We ran hybrid DFT (HSE06) on the (100) face of Ba₃TiO₅ (space group I4/mcm) (Ba-terminated, with 2 O beneath, from the bulk band edges) and found that its surface electron affinity is -1.53 eV.
We ran DFT (r2SCAN) on Sr₂Pd₅Sn₄ (space group Fmmm) and found that its unscreened plasma energy of free electrons is 3.44 eV, its least unscreened plasma energy over polarisations is 2.97 eV, its lowest plasmon is 11.63 eV, its plasmonic quality −ε1/ε2 at 633 nm is 0.24, its sunlight absorbed by an opaque piece is 44 % and its daylight through a 10 nm film is 40 %.
When the (110) face of MgZrPdZn (space group F-43m) (18.3 Å thick) is calculated with vdW-DF-cx, the work function is 3.98 eV.
We ran r2SCAN+rVV10 on the Ti₂O₃(01-12) [R-3c]/YSi₂(103) [I4₁/amd] interface and found that its work of separation is 1.14 J/m², its shortest distance across is 1.75 Å and its contact potential is -1.25 eV.
When the Al₀.₈₁₂₅Ga₀.₁₈₇₅P/Al₀.₈₁₂₅Ga₀.₁₈₇₅As₀.₃₇₅P₀.₆₂₅ interface, strained to GaP (110) is calculated with HSE06 + spin-orbit coupling, the electron barrier from the first layer into the second is -0.020 eV, the hole barrier from the first layer into the second is -0.351 eV, the theoretical first layer's gap is 2.195 eV and the theoretical second layer's gap is 1.824 eV.
When the SrHCl(001) [P4/nmm]/InP(110) [F-43m] interface, lattice match 2 is calculated with r2SCAN+rVV10, the work of separation is 0.401 J/m², the shortest distance across is 2.86 Å and the interface dipole is -0.544 eV.
We ran r2SCAN + spin-orbit coupling on LiY₄CuO₈ (space group Cmmm) and found that its valence spin splitting is 0.00 meV, its valence spin splitting coefficient α is 0.00 eV Å, its conduction spin splitting is 0.00 meV and its conduction spin splitting coefficient α is 0.00 eV Å.
When RbMgTiBr₆ (space group C2/c) is calculated with r2SCAN+U+rVV10, the Curie Weiss temperature is 0.036 K.
We ran r2SCAN+rVV10 and r2SCAN on trigonal selenium (space group P3₁21) and found that its electron Frohlich coupling is 0.123, its electron polaron binding is 2.1 meV, its electron polaron mass is 0.22 m_e, its hole Frohlich coupling is 0.205, its hole polaron binding is 3.5 meV and its hole polaron mass is 0.41 m_e.
When V3Mn4Ge (space group Pmmm) is calculated with DFT (r2SCAN), the bulk modulus is 104 GPa.
When the (10-11) face of Ba₃TeS₂ (space group P-3m1) (terminated by half a plane of Ba, with S, Ba and Te beneath, from the bulk band edges) is calculated with r2SCAN+rVV10, the surface electron affinity is 2.07 eV.
We ran GAM on Pb₂Cd₂SnS₅ (space group I4mm) (+1% biaxial strain parallel to (110), zero out-of-plane strain) and found that its theoretical band gap is 0.43 eV.
When a Ga_Cd center in CdGaAsS (space group R3m) (under the most favorable growth conditions for the defect) is calculated with r2SCAN with HSE06 band edges, the formation energy with Fermi level in mid gap is 0.00 eV.
When LaNiGeSi (space group Cmcm) is calculated with DFT (r2SCAN), the field gradient Vzz (La) is -4.00 ×10²¹ V/m², the field gradient's asymmetry (La) is 0.67, the quadrupole coupling size (La) is 19.9 MHz, the highest NQR line (La) is 4.07 MHz, the field gradient Vzz (Ni) is 1.16 ×10²¹ V/m² and the field gradient's asymmetry (Ni) is 0.19.
When AgNbTeO6 (space group P-31c) is calculated with DFT (r2SCAN), the electron effective mass is 0.74 m_e.
When CoCu₇ (space group Fm-3m) is calculated with DFT (r2SCAN), the magnetic moment is 0.00 μB/atom.
When Y₂MgZr (space group P4/mmm) is calculated with DFT (r2SCAN), the formation energy is 0.01 eV/atom.
When CuAuCdSnTe₄ (space group I-4) is calculated with optB88-vdW, the formation energy is -0.07 eV/atom.
When Ca₂CrWO₆ (space group P-1) is calculated with r2SCAN+U, the energy above hull is 41 meV/atom and the density is 5.98 g/cm³.
We ran r2SCAN+rVV10 on RbLiNpSe₃ (space group P2₁/m) and found that its nearest neighbours (Li–Se) is 2.53 Å, its nearest neighbours (Np–Se) is 2.74 Å and its nearest neighbours (Rb–Se) is 3.50 Å.
When In₃Al₂B₃P₈ (space group P222) ((010) plane strained biaxially by +2%) is calculated with MS-B86bl, the hole mass (harmonic mean over directions) is 0.276 m_e, the energy relative to the unstrained cell is 7.276 meV/atom and the mean in-plane stress, positive in tension is 3.103 GPa.
When SrAlGeF (space group P4/nmm) (absolute temperature 600 K) is calculated with DFT (r2SCAN), the frequency below which heat is carried (50%) is 71 cm-1 and the frequency below which heat is carried (90%) is 251 cm-1.
We ran DFT (r2SCAN) on the (010) surface of AgGeON (space group Pmc21) and found that its surface energy is 1.03 J/m2.
When I41/a BaMoO4(001) on Pa-3 FeS2(100) is calculated with r2SCAN+rVV10, the work of separation is 1.16 J/m², the shortest distance across is 2.08 Å and the interface dipole is -1.14 eV.